KTlSe in Pnma
functional: r2SCAN+rVV10
unit cell volume: 390.8 Å³
number of formula units Z: 4

alpha-Ge
functional: PBEsol
unit cell volume (8 atoms): 182.9 Å³
volume per atom: 22.86 Å³